DFT results

According to r²SCAN, V6IrAl in Amm2 has a principal EFG component V_zz at the Al site of 0.62 ×10²¹ V/m², a quadrupole asymmetry parameter for aluminum of 0.69, an unsigned quadrupole coupling constant (QCC) of Al of 2.19 MHz and a highest ν_NQR(Al) of 0.610 MHz.
According to r²SCAN, Zr2FeGe in P21/m has a number of electrons in occupied 4d states per Zr atom of 3.1, a centre of gravity of the occupied Zr 4d states with respect to the Fermi energy of -1.87 eV, a number of electrons in occupied 3d states per Fe atom of 6.7, a centre of gravity of the occupied Fe 3d states with respect to the Fermi energy of -2.26 eV, a number of electrons in occupied 4s states per Ge atom of 1.4 and a centre of gravity of the occupied Ge 4s states with respect to the Fermi energy of -9.11 eV.